Simulation summary

amorphous Si52Al30B10Ba8 oxide was studied in r²SCAN+rVV10 (remark: a learned potential made the glass; this method failed its lab check; its conductivities tend to be low), where its κ at 300 K in the Allen-Feldman model equals 0.838 W/(m K) and its thermal diffusivity coefficient at 300 K equals 0.459 mm²/s.

Within r²SCAN+rVV10, amorphous C56Si26H18 at 2.434 g/cm³ (remark: a learned potential made the glass; this method failed its lab check; its conductivities tend to be low) is found to have a κ at 300 K in the Allen-Feldman model of 1.00 W/(m K) and a thermal diffusivity coefficient at 300 K of 0.511 mm²/s.

Within r²SCAN+rVV10, glassy Si24.5Al15.7O34.7N25.1 (remark: a learned potential made the glass; this method failed its lab check; its conductivities tend to be low) is found to have a κ at 300 K in the Allen-Feldman model of 1.22 W/(m K) and a thermal diffusivity coefficient at 300 K of 0.578 mm²/s.

amorphous 66SnO2-34ZnO (mol%) was studied in r²SCAN+rVV10 (remark: a learned potential made the glass; this method failed its lab check; its conductivities tend to be low), where its κ at 300 K in the Allen-Feldman model equals 0.823 W/(m K) and its thermal diffusivity coefficient at 300 K equals 0.324 mm²/s.

Within r²SCAN+rVV10, amorphous 92.5SiO2-7.5B2O3 (mol%) (remark: a learned potential made the glass; this method failed its lab check; its conductivities tend to be low) is found to have a κ at 300 K in the Allen-Feldman model of 0.876 W/(m K) and a thermal diffusivity coefficient at 300 K of 0.541 mm²/s.

amorphous 36.1Al2O3-29.9BaO-17.7HfO2-16.3SrO (mol%) was studied in r²SCAN+rVV10 (remark: a learned potential made the glass; this method failed its lab check; its conductivities tend to be low), where its κ at 300 K in the Allen-Feldman model equals 0.652 W/(m K) and its thermal diffusivity coefficient at 300 K equals 0.318 mm²/s.

Within r²SCAN+rVV10, amorphous 83ZrO2-17BaO (mol%) (remark: a learned potential made the glass; this method failed its lab check; its conductivities tend to be low) is found to have a κ at 300 K in the Allen-Feldman model of 0.830 W/(m K) and a thermal diffusivity coefficient at 300 K of 0.363 mm²/s.

amorphous Ti92Nb8 oxide was studied in r²SCAN+rVV10 (remark: a learned potential made the glass; this method failed its lab check; its conductivities tend to be low), where its κ at 300 K in the Allen-Feldman model equals 1.20 W/(m K) and its thermal diffusivity coefficient at 300 K equals 0.452 mm²/s.

Within r²SCAN+rVV10, amorphous 56.1HfO2-18.7La2O3-17.3Al2O3-7.9Ta2O5 (mol%) (remark: a learned potential made the glass; this method failed its lab check; its conductivities tend to be low) is found to have a κ at 300 K in the Allen-Feldman model of 0.772 W/(m K) and a thermal diffusivity coefficient at 300 K of 0.328 mm²/s.

Within r²SCAN+rVV10, amorphous Sb19As9Te65Se7 (remark: a learned potential made the glass; this method failed its lab check; its conductivities tend to be low) is found to have a κ at 300 K in the Allen-Feldman model of 0.148 W/(m K) and a thermal diffusivity coefficient at 300 K of 0.127 mm²/s.

Within r²SCAN+rVV10, amorphous 42TiO2-58TeO2 (mol%) (remark: a learned potential made the glass; this method failed its lab check; its conductivities tend to be low) is found to have a κ at 300 K in the Allen-Feldman model of 0.657 W/(m K) and a thermal diffusivity coefficient at 300 K of 0.297 mm²/s.

amorphous Ti88Ta12 oxide was studied in r²SCAN+rVV10 (remark: a learned potential made the glass; this method failed its lab check; its conductivities tend to be low), where its κ at 300 K in the Allen-Feldman model equals 1.08 W/(m K) and its thermal diffusivity coefficient at 300 K equals 0.414 mm²/s.

amorphous 66.7SiO2-20P2O5-13.3K2O (mol%) was studied in r²SCAN+rVV10 (remark: a learned potential made the glass; this method failed its lab check; its conductivities tend to be low), where its κ at 300 K in the Allen-Feldman model equals 0.612 W/(m K) and its thermal diffusivity coefficient at 300 K equals 0.353 mm²/s.

Within r²SCAN+rVV10, amorphous B39H35N26 at 1.960 g/cm³ (remark: a learned potential made the glass; this method failed its lab check; its conductivities tend to be low) is found to have a κ at 300 K in the Allen-Feldman model of 1.05 W/(m K) and a thermal diffusivity coefficient at 300 K of 0.504 mm²/s.

Within r²SCAN+rVV10, amorphous La27Te73 oxide (remark: a learned potential made the glass; this method failed its lab check; its conductivities tend to be low) is found to have a κ at 300 K in the Allen-Feldman model of 0.479 W/(m K) and a thermal diffusivity coefficient at 300 K of 0.243 mm²/s.

amorphous Hf54Si33Al13 oxide was studied in r²SCAN+rVV10 (remark: a learned potential made the glass; this method failed its lab check; its conductivities tend to be low), where its κ at 300 K in the Allen-Feldman model equals 0.633 W/(m K) and its thermal diffusivity coefficient at 300 K equals 0.295 mm²/s.